At the MACE-MPA-0 (machine-learned potential) level, Sr2CuSn3 (Cm) shows a shear modulus (Hill average) of 15.10 GPa, a Young's modulus (Hill average) of 39.94 GPa, a Poisson's ratio (Hill average) of 0.322, a longitudinal speed of sound in a polycrystal of 3.127 km/s, a transverse speed of sound in a polycrystal of 1.601 km/s and an elastic Debye temperature of 176.0 K.

At the SevenNet-l3i5 (machine-learned potential) level, Sn4Se2STe (Cmmm) shows a shear modulus (Hill average) of 22.11 GPa, a Young's modulus (Hill average) of 57.47 GPa, a Poisson's ratio (Hill average) of 0.300, a longitudinal speed of sound in a polycrystal of 3.631 km/s, a transverse speed of sound in a polycrystal of 1.942 km/s and an elastic Debye temperature of 212.5 K.